First-principles data

compound	symmetry	functional	remark	result
BiRhO3	Pnma	DFT-HSE06	-	electronic permittivity 8.22; refractive index 2.87; birefringence 0.130; reflectance below the gap 0.233; electronic polarisability 10.3 Å³ per formula unit
Y2IrGe	P21/m	DFT-PBEsol	-	lowest optical phonon at the zone centre (negative if imaginary) 63.55 cm⁻¹
Ca3CoIrO6	No. 15	r2SCAN+U	-	electron mass (along b) 45 m_e; electron mass (at 12° from [101]) 49 m_e
Cmcm VB (010) grown on P-3m1 BaMg2As2 (0001), lattice match 2	-	r2SCAN+rVV10	this method failed a lab check: work of separation	work of separation 1.99 J/m²